According to r2SCAN+rVV10, Fm-3m ScAs(100) on P4/mbm RbAlF4(001) has a d_min (film–substrate) of 3.64 angstrom and an interface dipole barrier of 0.29 eV.
According to r2SCAN+U, V3Si2O8 (#7) (T = 600 K) has a median phonon mean free path for heat conduction of 36 nm, a median group velocity of heat-carrying phonons of 4.5 km/s and a median lifetime of heat-carrying phonons of 7.3 ps.
According to r2SCAN, Sc2Pt4AlSi3 (#115) has a C11 of 213 GPa, a C12 of 129 GPa, a C13 of 161 GPa, a C33 of 251 GPa, a C44 of 54.3 GPa and a C66 of 61.6 GPa.
At the r2SCAN level, defect chalcopyrite ZnGa2Se4 (#82) shows a ρ of 5.10 g/cm³, an E_hull (compound itself excluded from the hull) of -26 meV per atom and a cohesive energy per atom of 3.24 eV/atom. Experiment gives ZnGa2Se4 (I-4) a density of 5.21 g/cm³ (defect chalcopyrite, structure uncertain).
According to r2SCAN+rVV10, HfBi2 (#58) has an avg. Bader charge (Hf) of 1.34 e and an avg. Bader charge (Bi) of -0.67 e.
At the r2SCAN level, HfPdPtAu (#119) shows a distance between the nearest hafnium and palladium atoms of 2.86 angstrom, a distance between the nearest hafnium and platinum atoms of 2.86 angstrom and a distance between the nearest palladium and gold atoms of 2.86 angstrom.
At the r2SCAN level, Mg2SiSe4 (#62) shows a high-frequency dielectric constant of 5.48, an ε_ionic of 4.61, a refr. index of 2.34, a Δn of 0.124, a sub-bandgap reflectance of 0.161 and a high-frequency polarizability α∞ of 23.5 Å³ per formula unit.
According to r2SCAN, Mg2Ru5GeSi2 (#127) has a ⟨V_Bader⟩(Mg) of 5.6 Å^3, a ⟨V_Bader⟩(Ru) of 19.8 Å^3, a ⟨V_Bader⟩(Ge) of 13.0 Å^3 and a ⟨V_Bader⟩(Si) of 10.7 Å^3.
At the r2SCAN level, Rb2MoBr5I (#107) shows a unit-cell parameter a of 7.464 angstrom, a lattice parameter c of 11.29 angstrom, a ρ of 4.190 g/cm³ and an average nearest-neighbor distance ⟨dNN⟩ of 2.837 angstrom.
At the rVV10 level, BaSrTiRuO6 (F-43m) shows a total magnetic moment per atom of 0.2 Bohr magnetons per atom.
According to r2SCAN+rVV10, C11H12N2S (#2) has a principal component of the electric field gradient at the sulfur site of -26.1 ×10²¹ V/m², a η of the EFG at S of 0.66, an unsigned quadrupole coupling constant (QCC) of S of 43.8 MHz and a highest ν_NQR(S) of 23.4 MHz.
At the r2SCAN+U fit to orders, Monte Carlo level, CaCoSi2O6 (#15) (transition: Néel) shows a T_N (fit to magnetic configurations) of 16 K.